MACE-MPA-0 (machine-learned potential) predicts that PbSc2B2Se7 (R32) has a conventional cell volume (hexagonal axes) of 1247 Å³ and a number of formula units Z of 3.
LDA gives hexagonal Zr6RuTeSe (P-6, No. 174) a cell volume V (Z = 1) of 179.0 Å³ and a volume per atom of 19.89 Å³.
MS1 predicts that TiNb2Si2 (P4/mbm) has a unit-cell volume (10 atoms) of 154.9 Å³ and a volume per atom of 15.49 Å³.
PBE+U gives monoclinic Cs2VW3O12 (Cm, No. 8) a unit cell volume (36 atoms) of 563.4 Å³.
rigid-ion Morse (force field) predicts that tetragonal Sr2ZrSnO6 (I4/m, No. 87) has a cell volume V (Z = 2) of 275.0 Å³.
r²SCAN gives Cr3NiRh6 (P21/m) a volume of the unit cell (20 atoms) of 264.4 Å³ and a volume per atom of 13.22 Å³.
r²SCAN gives cubic CmPd3 (Pm-3m, No. 221) a conventional cell volume (4 atoms) of 70.92 Å³.
PBEsol gives LiAuAl2Se4 (I-42m) a volume of the conventional unit cell of 370.1 Å³, a number of atoms in the cell of 16 and a volume per atom of 23.13 Å³.